First-principles data

With DFT-r2SCAN, we obtain for Y2PdSn (P21/m) a Bader volume averaged over Y sites of 17.2 Å^3, a Bader volume averaged over Pd sites of 30.6 Å^3 and a Bader volume averaged over Sn sites of 36.3 Å^3.
Calculations on KFeTe₂ (111) (I-42d, no. 122) with r2SCAN+rVV10 (remark: perhaps lowered by a distortion) yield a specific surface energy of 0.34 J/m2.